Calculated properties

[r2SCAN+rVV10] As9F (R3): volume of the conventional unit cell (hexagonal axes, 90 atoms) = 2795 Å³, volume per atom = 31.06 Å³
[r2SCAN+rVV10] PuNp2Tl3Se6 (C2/m): volume of the conventional unit cell = 719.5 Å³, number of atoms in the cell = 24
[HISS] CdZnBeTe3 (Cc): volume of the conventional unit cell = 672.4 Å³, number of atoms in the cell = 24, volume per atom = 28.02 Å³
[r2SCAN+U] brannerite-type V2ZnO6 (C2/m): volume of the conventional unit cell (Z = 2) = 199.8 Å³
[rev-vdW-DF2] SnSb2Te4 (R-3m): volume of the conventional unit cell (hexagonal axes) = 684.5 Å³, number of atoms in the cell = 21
[MACE-MPA-0 (machine-learned potential)] SnVTi2 (Cmcm): volume of the conventional unit cell = 270.7 Å³, number of formula units Z = 4, volume per atom = 16.92 Å³
[r²SCAN] Ti2ScSi2 (P4/mbm): volume of the conventional unit cell = 162.2 Å³, number of atoms in the cell = 10
[GGA-PBEsol] Bi2FeZr6 (P-62m): volume of the conventional unit cell (9 atoms) = 192.4 Å³, volume per atom = 21.38 Å³